Computed values

We ran r²SCAN+rVV10 on a-ZnO–SnO₂–GeO₂ (75 mol% ZnO, 16 mol% SnO₂, 9 mol% GeO₂) (remark: a learned potential made the glass) and found that its dielectric constant (electronic part) is 4.10 and its static dielectric constant is 12.7. When a missing oxygen atom (Va_O) in monoclinic K₃VO₃S [P2₁/m] (4f site at (0.05, 0.52, 0.24)) is calculated with r²SCAN with HSE06 band edges, the emission linewidth at 300 K for hole capture by the 0 charge state is 0.46 eV. When cubic Sc₃AsS₃ [I4₁32] is calculated with r²SCAN+rVV10, the calculated density is 3.44 g cm⁻³, the E_hull (compound itself excluded from the hull) is 17 meV/atom and the cohesive energy is 5.59 eV atom⁻¹. When tetragonal Sc₃Mg₂(101) surface [P4/mmm] (top layer ScMg, then ScMg and 2 Sc) is calculated with DFT (r2SCAN), the surface relaxation Δz of the outer Sc atoms (relative to the slab center, outward positive) is -0.24 Å and the surface relaxation Δz of the outer Mg atoms (relative to the slab center, outward positive) is 0.09 Å. We ran r²SCAN+rVV10 on monoclinic C₁₀H₁₈CoN₂O₈ [P2₁/c] and found that its electron occupation of the 2p subshell per carbon atom is 2.6, its occupied C 2p band centre relative to the VBM is -6.82 eV, its electron occupation of the 2p subshell per oxygen atom is 4.8 and its occupied O 2p band centre relative to the VBM is -5.29 eV. When Li2HgGeS2Se2 [Fmm2] (+2% biaxial strain in the (001) plane, other dimensions held) is calculated with GLLB-SC (remark: doubtful), the direction-averaged hole mass mh (harmonic mean) is 1.213 m_e. When a film of a-Ho₀.₇Si₀.₃O₁.₄₁N₀.₁₆ on 4H-SiC is calculated with r²SCAN with hybrid band edges (remark: a learned potential made the glass; 4f levels left out), the VBO (4H-SiC relative to Ho₀.₇Si₀.₃O₁.₄₁N₀.₁₆) is 1.48 eV. We ran DFT (r2SCAN) on orthorhombic CeCrS₃ [Pnma] (temp. 300 K) and found that its cutoff frequency for 50% of the phonon heat transport in 100 nm grains is 86 cm⁻¹ and its cutoff frequency for 90% of the phonon heat transport in 100 nm grains is 196 cm⁻¹. We ran DFT (r2SCAN) on monoclinic KMg₆(P₃O₁₀)(P₂O₇)₂ [P2₁/m] and found that its electron occupation of the 3p subshell per potassium atom is 6.0, its occupied K 3p band centre relative to the VBM is -11.14 eV, its electron occupation of the 3p subshell per phosphorus atom is 1.1, its occupied P 3p band centre relative to the VBM is -5.38 eV, its electron occupation of the 2p subshell per oxygen atom is 5.2 and its occupied O 2p band centre relative to the VBM is -2.87 eV. We ran r²SCAN+rVV10 on monoclinic Ba₂AlGeP [P2₁/m] and found that its n-type DOS effective mass is 1.6 m_e, its effective DOS Nc (T = 300 K) is 5.2e+19 cm⁻³, its energy difference between the first and second conduction bands is 0.00 eV, its hole effective mass mp* is 0.29 m_e, its density of states effective mass of holes is 0.73 m_e and its valence-band effective DOS at 300 K is 1.6e+19 cm⁻³. When orthorhombic Hf₃N₂ [Immm] is calculated with r²SCAN+rVV10, the rigidity modulus is 116 GPa and the E-modulus is 296 GPa. When Mo2O3 [R-3c] (at 600 K) is calculated with r²SCAN+U, the force from third-order IFCs as % of that from second-order IFCs at classical thermal displacements is 22, the 100 × τ_4ph⁻¹/τ_total⁻¹ for heat-carrying modes is 5 and the off-diagonal contribution to lattice thermal conductivity in percent is 3. We ran r²SCAN+rVV10 on Cu3PTe4 [I-42m] and found that its cell volume per atom is 25.2 A^3/atom. We ran GW (G0W0 from r²SCAN) on orthorhombic NaSi₂N₃ [Cmc2₁] and found that its calculated bandgap is 6.56 eV. We ran DFT (PBEsol) on orthorhombic Mg₄SSe₃ [Pmm2] and found that its θD from the mean sound velocity is 261.1 K. We ran DFT (r2SCAN) on tetragonal La₂Pd₃Ga₄Sn [P-4m2] and found that its density of states at the Fermi energy is 0.52 per eV per atom. When trigonal SiSe₂ [P-3m1] ([11-20] axis strained uniaxially by -3%) is calculated with SCAN0, the calculated bandgap is 1.71 eV. Experimentally, unstrained SiSe2 (phase not stated) has a band gap of 2.4 eV. When tetragonal LaHfTaIr₂ [I-4m2] is calculated with DFT (r2SCAN), the rigidity modulus is 48.6 GPa, the E-modulus is 132 GPa, the Poisson ratio is 0.36, the calculated density is 13.5 g cm⁻³, the hydrostatic bulk modulus is 151 GPa and the universal anisotropy index (5G_V/GR + KV/KR − 6) is 0.43. We ran r²SCANh on tetragonal LiTiWO₄ [P4₁22] and found that its calculated density is 7.00 g cm⁻³ and its E_hull (compound itself excluded from the hull) is 167 meV/atom. We ran DFT (r2SCAN) on monoclinic Bi₂(SeO₃)₃ [P2₁/c] (temp. 300 K) and found that its cutoff frequency for 50% of the phonon heat transport in 100 nm grains is 31 cm⁻¹ and its cutoff frequency for 90% of the phonon heat transport in 100 nm grains is 148 cm⁻¹. When rhombohedral CsLiGa₂H₈ [R-3] is calculated with DFT (r2SCAN), the EFG tensor eigenvalue Vzz for Cs is 4.69 ×10²¹ V/m², the Cs quadrupolar asymmetry parameter ηQ is 0.00, the magnitude of CQ(Cs) is 0.389 MHz, the highest Cs NQR frequency is 0.083 MHz, the EFG tensor eigenvalue Vzz for Li is 0.01 ×10²¹ V/m² and the Li quadrupolar asymmetry parameter ηQ is 0.00. When monoclinic Ca₂ScMoO₆ [C2/m] is calculated with r²SCAN+U, the n-type DOS effective mass is 2.3 m_e, the effective DOS Nc (T = 300 K) is 8.9e+19 cm⁻³, the energy offset of the next same-spin conduction band is 0.12 eV, the hole effective mass mp* is 7.0 m_e, the density of states effective mass of holes is 15 m_e and the valence-band effective DOS at 300 K is 1.5e+21 cm⁻³. We ran DFT (r2SCAN) on orthorhombic La₅Pt₆ [Cmmm] and found that its closest Pt–Pt contact distance is 2.64 Å and its shortest La–Pt distance is 2.98 Å. We ran r²SCAN shifted to the HSE06 gap + spin-orbit coupling on monoclinic K₂Bi(CO₃)(PO₄) [P2₁/m] and found that its static index of refraction (electronic only) is 1.68, its clamped-ion dielectric permittivity ε(∞) is 2.81, its real part of the complex refractive index at 589 nm is 1.71, its Δn (long-wavelength limit) is 0.047, its birefringence (λ = 589 nm) is 0.055 and its reciprocal dispersive power is 27. When monoclinic RbCuPuTe₂Se [P2₁/m] is calculated with r²SCAN+rVV10, the average Bader volume per Rb atom is 28.7 Å^3, the average Bader volume per Cu atom is 15.5 Å^3, the average Bader volume per Pu atom is 21.2 Å^3, the average Bader volume per Te atom is 42.9 Å^3 and the average Bader volume per Se atom is 36.9 Å^3. We ran r²SCAN+rVV10 on rhombohedral Cs₃La₃US₈ [R-3m] and found that its hull distance is 24 meV/atom, its cohesive energy is 5.15 eV atom⁻¹, its calculated density is 4.30 g cm⁻³ and its ΔEf with SOC is -2.110 eV atom⁻¹. We ran HSE06 + spin-orbit coupling on electrons in Ca3Si2P4 [P21/c] and found that its peak thermoelectric power factor per relaxation time at 300 K is 12 ×10¹⁰ W/(m K² s), its peak thermoelectric power factor per relaxation time at 600 K is 28 ×10¹⁰ W/(m K² s) and its peak thermoelectric power factor per relaxation time at 900 K is 45 ×10¹⁰ W/(m K² s). When monoclinic Ag₅Sn₂Se₇ [C2] is calculated with r²SCAN+rVV10, the EFG tensor eigenvalue Vzz for Sn is 8.74 ×10²¹ V/m² and the Sn quadrupolar asymmetry parameter ηQ is 0.13. When P41212 SiO2(101) on Cmc21 Zn2PN3(100) is calculated with r²SCAN+rVV10, the shortest distance across the interface is 1.80 Å. When tetragonal Ba₂LuWO₆ [P4/mmm] ([100] axis strained uniaxially by -2%) is calculated with DFT (r2SCAN), the mean density of states in a window of roughly ±0.2 eV centred on EF is 0.270 states/eV per atom, the strain energy is 4.562 meV/atom and the uniaxial tensile stress (negative in compression) is -5.351 GPa. When the (10-11) surface of La4MnOS6 [P63mc] (ending in La over Mn and, on the other side, ending in La over 2 S) is calculated with DFT (r2SCAN), the mean E_surf is 0.81 J/m² and the mean surface stress (fxx + fyy)/2 (tension positive) is 0.4 N/m. We ran hybrid DFT (HSE06) on MgZn3Se2Te2 [P3m1] (at 8 GPa) and found that its calculated bandgap is 1.99 eV.